crystal; symmetry; method; result
La6As2Se3S; C2/m, no. 12; r2SCAN+rVV10; "avg. Bader charge (La) 1.59 e; avg. Bader charge (As) -1.80 e; avg. Bader charge (Se) -1.46 e; avg. Bader charge (S) -1.59 e"
Cs2CuNiCl6; I4/mmm, no. 139; r2SCAN+U+rVV10; "avg. Bader charge (Cs) 0.86 e; avg. Bader charge (Cu) 1.00 e; avg. Bader charge (Ni) 1.18 e; avg. Bader charge (Cl) -0.65 e"